First-principles data

LaCoPO [P4/nmm] by PBEsol → current-weighted carrier mean free path ℓ (300 K) 11 nm
ScMnSi [P6̄2m] by PBEsol → current-weighted carrier mean free path ℓ (300 K) 1.8 nm, magnitude of the current spin polarization 0.0 %
Ni by PBEsol → current-weighted carrier mean free path ℓ (300 K) 70 nm, net majority-spin polarisation of the electric current 73 %